DFT results

ordered K₀.₅Na₀.₅NbO₃ (P4/mmm, No. 123) by GGA-PBEsol => unit-cell volume 124.6 Å³, number of atoms in the cell 10, volume per atom 12.46 Å³
Cu₄HfMg (F4̄3m, No. 216) by r²SCAN => unit-cell volume (24 atoms) 337.0 Å³
CH₄N₂Se (Pmc2₁, No. 26) by r²SCAN+D3(BJ) => unit-cell volume (32 atoms) 372.6 Å³
Cd₂CuCsSe₃ (Ama2, No. 40) by r²SCAN+rVV10 => unit-cell volume (Z = 4) 783.4 Å³
Rh₆Mo₅V (Immm, No. 71) by r²SCAN => unit-cell volume (Z = 2) 343.7 Å³
Ga₄Pt₄Ac₃ (Immm, No. 71) by r²SCAN => unit-cell volume (22 atoms) 503.8 Å³
ordered Mg₀.₅Cd₀.₅Al₀.₅Ga₁.₅O₄ (R3m, No. 160) by GGA-PBEsol => unit-cell volume (hexagonal axes, 42 atoms) 451.6 Å³
Ru2PtCuAl2 (P4mm) by SevenNet-0 (machine-learned potential) (remark: not the ground state) => unit-cell volume 81.51 Å³, number of atoms in the cell 6
CaP₆ (Pm3̄m, No. 221) by MACE-MPA-0 (machine-learned potential) => unit-cell volume (Z = 1) 173.8 Å³, volume per atom 24.82 Å³
MgB2S4 (I4/m) by PET-OMat-S+D3(BJ) (machine-learned potential) => unit-cell volume 230.5 Å³, number of atoms in the cell 14, volume per atom 16.47 Å³
mazorite (Ba₃P₂O₈) by r²SCAN+rVV10 => unit-cell volume (hexagonal axes) 565.1 Å³, number of formula units Z 3
BaTe (Pm-3m) by vdW-DF-cx => unit-cell volume (Z = 1) 74.08 Å³
cinnabar (HgS) (P3₂21, No. 154) by PET-MAD-S 1.6+D3(BJ) (machine-learned potential) => unit-cell volume (Z = 3) 143.6 Å³
HgMgS₂ (C2/m, No. 12) by PET-MAD-S 1.6 (machine-learned potential) => unit-cell volume 181.5 Å³, number of formula units Z 2, volume per atom 22.69 Å³
UAs₂ (P4/nmm, No. 129) by GGA-PBEsol => unit-cell volume (Z = 2) 121.0 Å³
BaLa4Sb2 (P4/mmm) by GGA-PBE => unit-cell volume (7 atoms) 259.8 Å³, volume per atom 37.11 Å³
La4P3Cl (Cmmm) by r²SCAN+rVV10 => unit-cell volume 432.3 Å³, number of atoms in the cell 16
B2 RuSc by GGA-PBE => unit-cell volume (2 atoms) 33.06 Å³
Au₇PtPd (P3̄1m, No. 162) by GGA-PBEsol => unit-cell volume (18 atoms) 295.3 Å³, volume per atom 16.41 Å³
Ni3Si (I-4) by r²SCAN => unit-cell volume (32 atoms) 348.2 Å³
SnGa₂Ba₆ (Immm, No. 71) by r²SCAN => unit-cell volume (Z = 4) 1583 Å³
Ag₂GeTeO₆ (R3, No. 146) by MACE-MPA-0 (machine-learned potential) => unit-cell volume (hexagonal axes) 404.0 Å³, number of atoms in the cell 30
HfCs₂F₆ (P3̄m1, No. 164) by HSE => unit-cell volume (Z = 1) 184.5 Å³
V₂Ba₂O₇ (C2/m, No. 12) by PET-OMAD-S (machine-learned potential) => unit-cell volume (Z = 2) 400.0 Å³, volume per atom 18.18 Å³
CsCl-type RuSi (Pm3̄m, No. 221) by GGA-PBE => unit-cell volume 25.30 Å³, number of formula units Z 1
Cu₉Si₁₂CO₃₂F₆ (P1̄, No. 2) by r²SCAN+U+rVV10 => unit-cell volume 747.0 Å³, number of atoms in the cell 60
Ag₂KSbSe₃S (Cm, No. 8) by PET-MAD-S 1.6 (machine-learned potential) (remark: doubtful: it relaxed to a cell whose proportions differ from the given one's by over 8%) => unit-cell volume (16 atoms) 449.9 Å³
Al₂MgH₈ (P2, No. 3) by vdW-DF-cx => unit-cell volume (11 atoms) 109.1 Å³, volume per atom 9.920 Å³
BeCaSi (P6₃/mmc, No. 194) by r²SCAN => unit-cell volume (6 atoms) 114.0 Å³
ZnRb₄O₃ (Cc, No. 9) by GGA-PBE => unit-cell volume 786.2 Å³, number of formula units Z 4, volume per atom 24.57 Å³
Ga₂NiRhLa (P4/nmm, No. 129) by GGA-PBEsol => unit-cell volume 175.2 Å³, number of formula units Z 2, volume per atom 17.52 Å³
IrNa₄S₄ (C2/m, No. 12) by HSE (remark: not the ground state) => unit-cell volume (18 atoms) 402.6 Å³, volume per atom 22.37 Å³